First-principles data

We ran PET-OMat-S (machine-learned potential) on orthorhombic Ta₃Fe₅ (Cmmm, #65) and found that its volume of the conventional unit cell (Z = 2) is 215.1 Å³ and its volume per atom is 13.44 Å³.
When CuAl2Se3I (Cm) is calculated with r²SCAN, the unit-cell volume (Z = 2) is 355.5 Å³.